Calculations on monoclinic palladium tin arsenide Pd2SnAs(100) (space group #14) (sites: 2) with the study of adsorption in the RPA (on RPBE's orbitals and structures) yield a RPA energy of atop CO relative to its most stable non-atop site of -0.47 eV.